Within PBEsol, silver zinc tin telluride (Ag₂ZnSnTe₄) (No. 82) (+2.25% biaxial strain in the (001) plane, other dimensions held) is found to have a min. optical phonon freq. at Γ (imag. as negative) of 34.49 1/cm.